Ga2SnCl8 (C2/m); optB86b-vdW; magnetic moment per atom 0.00 μ_B/atom
PbCd5SeTe5 (P3m1); MS2; calculated band gap 0.69 eV